formula, symmetry, system, method, remark, surface energy σ [J/m²]
TaPt₂(001) surface, "Cmcm, orthorhombic", TaPt₂ termination above TaPt₂, DFT (r2SCAN), -, 2.0
Be₅Sb₂Te₄(101) surface, "I4₁/amd, tetragonal", -, DFT (r2SCAN), -, 0.5
B1 lanthanum arsenide(100) surface, -, -, DFT (r2SCAN), -, 0.6
monoclinic Co4Al13, C2/m, "(310) surface, no spin", DFT (r2SCAN), -, 1.5
BaSrMnWO₆(110) surface, "F4̄3m, cubic", 2 O termination above BaSrMnWO₂, r²SCAN+U, -, 1.0
CoGa4Al, I4/mcm, "(110) surface, no spin", DFT (r2SCAN), -, 1.0
NaBiSe₂(100) surface, "Fd3̄m, cubic", -, r²SCAN+rVV10, -, 0.4
NaBa₂N(0001) surface, "R3m, rhombohedral", -, DFT (r2SCAN), -, 0.2
La₂OS₂(010) surface, "Cmc2₁, orthorhombic", t_film = 22.9 Å, DFT (r2SCAN), -, 0.9
AgCd₂GaSe₂S₂(010) surface, "Cm, monoclinic", -, r²SCAN+rVV10, -, 0.3
TiGeSi(001) surface, "Cmcm, orthorhombic", TiGeSi termination above TiGeSi, DFT (r2SCAN), -, 1.4
LiCo2Si, Fm-3m, "(111) surface, no spin", DFT (r2SCAN), -, 2.3
C40 tungsten disilicide(101̄1) surface, -, -, DFT (r2SCAN), may be polar, 2.0
Lu5Pd2Bi, I4/mcm, (112) surface, DFT (r2SCAN), -, 1.2
La₁₁CoNiSb₁₀Te(110) surface, "P1, triclinic", -, DFT (r2SCAN), -, 0.8
Ba₆Bi₃O₂(101) surface, "I4/mmm, tetragonal", Ba termination above O, r²SCAN+rVV10, -, 0.5